Compound & Space group & Case & Method & Remark & Result \\
\hline
Al7Sb5As2 & #160 & (0001)-plane biaxial strain: -2% & GGA-PBEsol & - & harmonic mean of the directional hole effective masses 0.230 mₑ; elastic strain energy 8.742 meV per atom; mean in-plane stress (negative in compression) -2.585 GPa \\
Sr2TaPt7P3 & #119 & - & r²SCAN & - & Ta 5d orbital occupancy per atom 3.7; tantalum 5d band centre (filled states only, Fermi level at zero) -4.38 eV; Pt 5d orbital occupancy per atom 8.9; platinum 5d band centre (filled states only, Fermi level at zero) -4.11 eV; P 3p orbital occupancy per atom 3.9; phosphorus 3p band centre (filled states only, Fermi level at zero) -4.60 eV \\
Cs3Hf12N16 & #174 & - & r2SCAN+rVV10 & the magnetic order is undecided & largest site-resolved magnetic moment 0.21 μ_B; saturation magnetization 0.08 T; absolute value of the spin polarization at EF 100 % \\
GdMgCu & #189 & - & r²SCAN & - & Mg quadrupolar coupling constant CQ (absolute value) 1.80 MHz; highest NQR transition frequency for Mg 0.524 MHz \\
KSi2O3N & P6322 & - & diffusion Monte Carlo on cohesion (with LDA's fixed nodes, against r2SCAN) & - & DMC correction to the cohesive energy -0.01 eV/atom \\
Rb2NaBO3 & #5 & - & r²SCAN & - & E_above_hull 20 meV per atom; energy of cohesion 4.54 eV/atom; theoretical density 3.54 g/cm³ \\
C22H18Br4O4 & C2/m & - & r2SCAN+rVV10 shifted to the HSE06 gap & - & calculated excess of the optical onset over the energy gap 0.00 eV; energy at which direct absorption first reaches 10 per micrometre 0.73 eV \\
Rb2ZnCrS4 & #70 & - & r2SCAN+rVV10 & - & S 3p orbital occupancy per atom 4.9; centroid of the occupied S 3p PDOS (E_VBM = 0) -2.43 eV \\
Y2RhIn8 & #123 & - & r²SCAN & - & colour parameter L* 85; a* (CIELAB colour) -2; CIE 1976 b* coordinate 2; colour coordinate C* (CIELAB) 3 \\
Na2NHSO3 & Pccn & - & r²SCAN & - & calculated min. direct gap 4.56 eV \\
Fe2PtCoNi5 & #8 & - & MACE-MPA-0 (machine-learned potential) & - & shear sound speed (polycrystalline) 3.042 km s⁻¹; Debye temperature ΘD from the average sound velocity 444.3 K \\
Cd3HfRh8 & #156 & - & r²SCAN & - & lattice parameter a 5.145 angstrom; lattice parameter c 8.406 angstrom; theoretical density 11.54 g/cm³; average nearest-neighbour interatomic distance 2.676 angstrom \\
CaCrOTe2 & #12 & - & r²SCAN & - & largest sphere-integrated spin magnetic moment 3.07 μ_B \\
CuInSiS4 & #82 & tin on the indium site, under the most favorable growth conditions for the defect & r2SCAN with HSE06 band edges & - & formation energy at the VBM for charge state +1 -0.70 eV; formation energy at the VBM for charge state 0 0.88 eV; formation energy at the VBM for charge state -1 2.77 eV \\
Mg2HgCdS4 & I-42m & temperature: 300 & Boltzmann equation in the hybrid HSE06 & - & orientationally averaged κph at T = 300 K from the BTE with HSE06 force constants 4.98 W/mK; lattice thermal conductivity along the least conductive direction at 300 K (BTE, HSE06) 3.00 W/mK; max-to-min anisotropy ratio of the phonon thermal conductivity at 300 K from HSE06 BTE calculations 1.99; mean frequency-normalised phonon linewidth at 300 K from HSE06 Boltzmann transport 2.03 %; κC/(κP + κC) at 300 K (phonon BTE, HSE06) 2.53 % \\
LiAuS & #70 & - & r²SCAN & - & E_above_hull 0.0 meV per atom; energy of cohesion 3.48 eV/atom; theoretical density 6.85 g/cm³; DFT+SOC formation energy -0.815 eV/atom \\
1L WSi2N4/Cr (110) interface & - & - & r2SCAN+rVV10 & - & work of adhesion W_adh for rigid separation 0.929 J/m^2; height of the monolayer above the substrate surface 2.196 angstrom; contact work function 5.061 eV; vacuum level shift on adding the 2D layer -1.752 eV \\
Rh6CuZn & #12 & - & r²SCAN & - & 4d-projected local density of states at the Fermi level per eV per rhodium atom 0.91; 3d-projected local density of states at the Fermi level per eV per copper atom 0.36; 3d-projected local density of states at the Fermi level per eV per zinc atom 0.021 \\
NbVMo2 & #123 & - & PET-OMAD-S (machine-learned potential) & - & bulk modulus B 207 GPa \\
TmAgSe2 & #19 & calculated at 300 K & r²SCAN & - & cubic anharmonic force as a percentage of the harmonic force at classical thermal displacements 23; percentage of the inverse lifetime of heat-carrying phonons due to four-phonon collisions 17; percentage contribution of tunneling to thermal conductivity 25 \\
Al2Se5 & #87 & uniaxial strain ∥ [100]: +2%, transverse dimensions constant & AM05 & - & calculated lowest direct band-gap energy E_dir 1.789 eV \\
AgTi6S12 & #12 & - & r²SCAN & - & volume per atom 20.3 Å3/atom \\
Cs3TlCu2Br8 & #164 & - & HSE06 & - & calculated min. direct gap 0.50 eV; calculated band-gap energy (incl. SOC) 0.36 eV; calculated smallest same-k valence-to-conduction gap with SOC 0.42 eV \\
C12H14N4O4 & #2 & - & r2SCAN+rVV10 & - & E_above_hull 398 meV per atom; energy of cohesion 4.68 eV/atom; theoretical density 1.57 g/cm³ \\